Computed values

Q: What does r2SCAN give for Ti3SiC2(0001)/4H-SiC(0001) interface with interstitial chlorine (sheet concentration of 0.76×10¹⁴ atoms/cm²) (remark: an idealized interface; this method failed its lab check on Si and Ge)?
A: The ΔE_seg from 4H-SiC is -5.09 eV, the interface segregation energy with respect to a bulk-like site in Ti3SiC2 is 3.48 eV and the n-type SBH modulation by the interfacial dopant, relative to the undoped contact is -0.08 eV.

Q: What does r2SCAN give for the (111) surface of Sr3Ta2O8 (C2/c)?
A: The γ_surf is 0.7 J/m^2.

Q: What does optB86b-vdW+U give for NiCO5 (P1, No. 1) (remark: doubtful: the run may have ended in a false, metastable or unconverged electronic or spin state)?
A: The maximum site-projected spin moment is 1.615 Bohr magnetons.

Task: estimate the r2SCAN result for MgPt12B4 (Im-3, No. 204).
Answer: unscreened Drude plasma energy 2.88 eV, lowest bulk plasmon energy 21.63 eV, plasmonic quality factor −ε_1/ε_2 at 633 nm 0.18, solar absorptance α_s (opaque) 42 %, T_vis of a 10 nm film 21 % and mean imaginary dielectric constant ε₂ due to interband transitions at wavelengths of 800 to 2500 nm 36

Q: What does r2SCAN+rVV10 give for C16H12I2 (R-3m)?
A: The nearest-neighbour C–H distance is 1.09 Å, the C–C nearest-neighbor distance is 1.45 Å and the nearest-neighbour C–I distance is 2.17 Å.

Task: estimate the r2SCAN result for a (101)-oriented surface of Zn2SnGeAs4 (I-4, No. 82) (a half-occupied layer of Zn termination above As).
Answer: mean E_surf 0.81 J/m^2 and isotropic part of the mean tensile surface stress 0.8 N/m

Q: What does r2SCAN give for LiBe2AsH2 (P2_1/m, No. 11)?
A: The E_f is -0.3 eV atom⁻¹.

Task: estimate the r2SCAN result for Nb2CoIr3 (R-3m, No. 166) (remark: doubtful).
Answer: frequency of the lowest Γ-point optical mode (negative values denote imaginary frequencies) -204.4 cm⁻¹

Task: estimate the HSE06 result for Si on B's site next to interstitial H in BN (F-43m) (remark: shallow levels aren't counted).
Answer: highest stable charge state 2 e and lowest stable net charge 0 e

Task: estimate the r2SCAN result for Hf2NiIr3Si4 (P-4m2).
Answer: nearest-neighbour Ir–Si distance 2.34 Å, nearest-neighbour Ni–Si distance 2.38 Å and nearest-neighbour Hf–Si distance 2.82 Å

Task: estimate the r2SCAN with HSE06 band edges result for Ni_i in monoclinic ZrO2 (remark: further charges may be stable).
Answer: zero-phonon line for hole capture in charge state +1 2.80 eV, relaxation energy for hole capture in charge state +1 1.08 eV, mean energy of the phonons coupled to hole capture by a centre of charge +1 63 meV, Huang–Rhys factor (lower bound) for hole capture in the +1 charge state 17.3, classical NMP hole-capture barrier (initial charge state +1) 0.68 eV and peak emission energy E_em for hole capture at charge +1 (if radiative) 1.72 eV

Q: What does r2SCAN+U give for Ba2LuCu3O6 (P4/mmm)?
A: The nearest-neighbour Cu–O distance is 1.81 Å, the nearest-neighbour Lu–O distance is 2.37 Å and the nearest-neighbour Ba–O distance is 2.76 Å.

Q: What does r2SCAN give for olivine-type Mg2GeS4?
A: The B_0 is 58 GPa.

Q: What does HSEsol give for AgAu3I4 (C2, No. 5)?
A: The calculated direct gap E_g^dir is 2.78 eV and the crystal density is 7.50 g cm⁻³.

Q: What does r2SCAN give for Rh2PdSn (P4/mmm, No. 123)?
A: The n(Rh 4d) per atom summed over filled states is 8.4, the centroid of the occupied Rh 4d PDOS (E_F = 0) is -2.35 eV, the n(Pd 4d) per atom summed over filled states is 9.2, the centroid of the occupied Pd 4d PDOS (E_F = 0) is -3.25 eV, the n(Sn 5s) per atom summed over filled states is 1.3 and the centroid of the occupied Sn 5s PDOS (E_F = 0) is -8.11 eV.

Task: estimate the r2SCAN result for La3Pt7Ga4 (C2/m, No. 12).
Answer: unscreened Drude plasma energy 3.50 eV, minimum unscreened plasma energy over polarizations 2.65 eV, lowest bulk plasmon energy 13.26 eV, solar absorptance α_s (opaque) 43 %, T_vis of a 10 nm film 25 % and spectral extent of optical hyperbolicity 0.00 eV

Task: estimate the r2SCAN result for YRu2IrC (P4/mmm, No. 123).
Answer: rigidity modulus 138 GPa, tensile modulus 347 GPa, Poisson ratio (ν) 0.26, crystal density 11.5 g cm⁻³, B 240 GPa and Ranganathan–Ostoja-Starzewski anisotropy index 0.07

Task: estimate the r2SCAN result for Mg4Pt5In (P4/mmm, No. 123).
Answer: 11 component of the elastic stiffness tensor in Voigt notation 232 GPa, 12 component of the elastic stiffness tensor in Voigt notation 79.6 GPa, 13 component of the elastic stiffness tensor in Voigt notation 119 GPa, 33 component of the elastic stiffness tensor in Voigt notation 176 GPa, 44 component of the elastic stiffness tensor in Voigt notation 80.3 GPa and 66 component of the elastic stiffness tensor in Voigt notation 62.0 GPa

Task: estimate the r2SCAN result for Nd2AlO3N (I4mm).
Answer: nearest-neighbour Al–O distance 1.86 Å, nearest-neighbour Al–N distance 2.02 Å, nearest-neighbour Nd–N distance 2.37 Å and nearest-neighbour Nd–O distance 2.39 Å

Task: estimate the r2SCAN result for MoO3 (Pna2_1, No. 33) (temperature: 300 K).
Answer: ω at 50% κ_ph accumulation 101 cm⁻¹ and ω at 90% κ_ph accumulation 601 cm⁻¹

Task: estimate the r2SCAN+U result for TaVO4 (Cmmm, No. 65).
Answer: calculated direct gap E_g^dir 1.43 eV and bandgap calculated with spin–orbit coupling (SOC) 1.09 eV

Q: What does LDA give for Ti3Ga2N (P4_132, No. 213)?
A: The DOS near E_F (about ±0.4 eV) is 0.718 states/eV per atom.

Q: What does r2SCAN give for Rb3MoN3 (Cmcm, No. 63)?
A: The calculated energy band gap is 1.6 eV.

Task: estimate the r2SCAN result for Y7Zn2H10 (I4/mmm).
Answer: crystal density 4.74 g cm⁻³, energy relative to competing phases 2 meV/atom, cohesive energy of the solid 3.61 eV atom⁻¹ and Fermi-level density of states 0.29 per eV per atom